Simulation summary

According to r²SCAN, AgBiNa [No. 194] has a density ρ of 7.75 g/cm³, an energy relative to competing phases of 85 meV/atom, an atomization energy per atom of 2.25 eV per atom and a DOS at EF of 0.35 per eV per atom.

According to r²SCAN+rVV10, K3P11 [No. 155] has a density ρ of 1.84 g/cm³, an energy relative to competing phases of 56 meV/atom and an atomization energy per atom of 3.30 eV per atom.

According to r²SCAN, CuF5Rb3 [No. 140] has a density ρ of 4.07 g/cm³, an energy relative to competing phases of 119 meV/atom and an atomization energy per atom of 3.67 eV per atom.

At the r²SCAN level, Sc3CSb [Pm-3m] shows a density ρ of 4.85 g/cm³, an energy relative to competing phases of -13 meV/atom, an atomization energy per atom of 5.34 eV per atom and a DOS at EF of 0.59 per eV per atom.